Computed values

Within r²SCAN, Cd3Be2O5 [P-421m] is found to have a volume of the conventional unit cell of 859.2 Å³ and a number of formula units Z of 8.
K₂Ni₂(SeO₃)₃ [No. 160] was studied in r2SCAN+U, where its conventional cell volume (hexagonal axes, Z = 3) equals 683.0 Å³.
YRh₃B₂ [No. 191] was studied in r²SCAN, where its conventional cell volume (Z = 1) equals 78.48 Å³.
Within rev-vdW-DF2, C₂F₆O [No. 11] is found to have a cell volume of 219.8 Å³ and a number of formula units Z of 2.
Within PBEsol, KTl2TaO4 [Cm] is found to have a cell volume of 335.5 Å³ and a number of atoms in the cell of 16.
Within r²SCAN, Zr₄NiGa₃ [No. 25] is found to have a conventional cell volume (Z = 1) of 149.2 Å³.
Within r2SCAN+D3, long-period superstructure epsilon-Cu₃Sn is found to have a unit cell volume (Z = 20) of 1095 Å³ and a volume per atom of 13.69 Å³.
WMo2STe4Se [Cm] was studied in rev-vdW-DF2, where its volume of the unit cell equals 428.2 Å³ and its number of atoms in the cell equals 18.
Ti₄Fe₉Ga₃ [No. 221] was studied in PBE, where its unit cell volume (16 atoms) equals 196.0 Å³ and its volume per atom equals 12.25 Å³.
wurtzite GaSb [P63mc] was studied in PET-OMAD-S (machine-learned potential), where its volume of the unit cell equals 114.0 Å³ and its number of formula units Z equals 2.
HfWTa₂Si₄ [No. 6] was studied in PET-OMat-S (machine-learned potential), where its volume of the unit cell equals 124.2 Å³, its number of atoms in the cell equals 8 and its volume per atom equals 15.53 Å³.
Within PBE, Pb₂AsPS₆ [No. 12] is found to have a cell volume of 433.3 Å³ and a number of formula units Z of 2.